DFT results

r2SCAN meta-GGA predicts that La2AgInS5 (Cmc2_1) (remark: signs depend on the cell's orientation) has a r51 Pockels coefficient of -1.59 pm/V, a r23 Pockels coefficient of -1.00 pm/V, a r13 Pockels coefficient of -0.99 pm/V, a r33 Pockels coefficient of 0.23 pm/V and a r42 Pockels coefficient of 0.01 pm/V.